{"compound": "TlAu3Rb2", "space_group": "Pmma, #51", "method": "r²SCAN", "energy of formation [eV per atom]": -0.33}
{"compound": "Ag3Zr2", "space_group": "P4/nmm, #129", "method": "r²SCAN+D3(BJ)-ATM", "energy of formation [eV per atom]": -0.08}
{"compound": "ordered Hf0.5Ti0.5Pd2", "space_group": "Cmmm, #65", "method": "LAK", "remark": "doubtful: it includes the strain energy of another functional's geometry", "energy of formation [eV per atom]": -0.60}
{"compound": "Hf6Se5S", "space_group": "P-62m, #189", "method": "r²SCAN", "energy of formation [eV per atom]": -1.25}
{"compound": "SnHg2SiP4", "space_group": "I-4, #82", "method": "r²SCANh", "energy of formation [eV per atom]": -0.08}
{"compound": "Sc8AsP3Sb4", "space_group": "I4/mmm, #139", "method": "BEEF-vdW", "remark": "doubtful: it includes the strain energy of another functional's geometry", "energy of formation [eV per atom]": -1.06}
{"compound": "NiIrSi2", "space_group": "Pmc21", "method": "r²SCAN", "energy of formation [eV per atom]": -0.61}
{"compound": "Ga2LiCsS4", "space_group": "I-4, #82", "method": "GGA-PBEsol", "energy of formation [eV per atom]": -0.92}
{"compound": "FeMn2B2", "space_group": "P4/mbm, #127", "method": "r²SCAN", "energy of formation [eV per atom]": -0.34}
{"compound": "ZnZr4GeC2", "space_group": "P-6m2, #187", "method": "r²SCAN", "energy of formation [eV per atom]": -0.75}
{"compound": "C3H3O3N3", "space_group": "C2/c", "method": "r²SCAN+rVV10", "energy of formation [eV per atom]": -0.71}
{"compound": "Co2K2Cl7", "space_group": "P21, #4", "method": "r²SCAN+U+rVV10", "energy of formation [eV per atom]": -1.30}
{"compound": "Cu2.25Ag0.75PSe4", "space_group": "Pmn21, #31", "system": "statistically disordered mixed crystal", "method": "r²SCAN", "energy of formation [eV per atom]": -0.18}
{"compound": "Y2GeP", "space_group": "Cmcm, #63", "method": "r²SCAN", "energy of formation [eV per atom]": -1.42}
{"compound": "TaPr3O7", "space_group": "Cmcm, #63", "method": "r²SCAN", "energy of formation [eV per atom]": -3.54}
{"compound": "WLuF6", "space_group": "Fm-3m, #225", "method": "r²SCAN+SOC", "energy of formation [eV per atom]": -3.03}
{"compound": "FeMgO4", "space_group": "P2/c, #13", "method": "r²SCAN", "energy of formation [eV per atom]": -1.56}
{"compound": "AgBaN", "space_group": "C2/m, #12", "method": "r²SCAN+rVV10", "energy of formation [eV per atom]": -0.44}
{"compound": "Sn3AlLa3", "space_group": "C2/m, #12", "method": "r²SCAN", "energy of formation [eV per atom]": -0.79}
{"compound": "AuFe2", "space_group": "I4/mmm, #139", "method": "r²SCAN", "energy of formation [eV per atom]": 0.01}
{"compound": "α-Bi2SeO5", "space_group": "Aem2", "method": "GGA-PBEsol", "remark": "doubtful: it includes the strain energy of another functional's geometry", "energy of formation [eV per atom]": -0.97, "expt.": "formation enthalpy -884.5 kJ/mol (polycrystal, 298.15 K, decomposition equilibrium)"}
{"compound": "Pb2CGe", "space_group": "Fmm2, #42", "method": "BEEF-vdW", "energy of formation [eV per atom]": 0.61}
{"compound": "Np2O4F", "space_group": "C2/m, #12", "method": "r²SCAN+U", "energy of formation [eV per atom]": -3.41}
{"compound": "VGaMg2O6", "space_group": "R3, #146", "method": "r²SCAN", "energy of formation [eV per atom]": -2.58}
{"compound": "Ga2Ni2PtIrTi2", "space_group": "P-4m2, #115", "method": "SOGGA", "energy of formation [eV per atom]": -0.68}
{"compound": "monoclinic lead selenate", "method": "r²SCAN", "energy of formation [eV per atom]": -1.04, "expt.": "formation enthalpy -609.6 kJ/mol, or -1.053 eV/atom (298.15 K)"}
{"compound": "Bi2CaS4", "space_group": "R-3m, #166", "method": "r²SCAN+D3(BJ)", "energy of formation [eV per atom]": -1.05}
{"compound": "Ga5Sc3N8", "space_group": "P3m1", "method": "r²SCAN", "energy of formation [eV per atom]": -1.06}
{"compound": "MnSeF", "space_group": "P3m1", "method": "r²SCAN", "remark": "doubtful: it includes the strain energy of another functional's geometry", "energy of formation [eV per atom]": -1.57}
{"compound": "Al2ZnPtSr", "space_group": "I4mm, #107", "method": "r²SCAN+D3(BJ)-ATM", "energy of formation [eV per atom]": -0.69}
{"compound": "Hf2FeN", "space_group": "R3m", "method": "GGA-PBEsol", "energy of formation [eV per atom]": -0.88}
{"compound": "AuRuTa2", "space_group": "I4/mmm, #139", "method": "r²SCAN", "energy of formation [eV per atom]": -0.20}